With DFT (r2SCAN), we obtain for Nb2In4Al (space group P4/mbm) a total magnetic moment per formula unit of 0.00 μB.
With r2SCAN+rVV10, we obtain for Pb3GeTe4 (space group R3m) a total magnetic moment per formula unit of 0.00 μB.